Calculated properties

Formula & Functional & Ni spin moment [μB] \\
\hline
6H-B NiBa$_{3}$Sb$_{2}$O$_{9}$ & HSE & 1.70 \\